Calculated properties

With r2SCAN+rVV10, we obtain for C2H6N4O4PRb (Fdd2) (at 300 K) a frequency at which the normalised accumulated lattice thermal conductivity for 100 nm crystallites reaches 50% of 45 cm-1.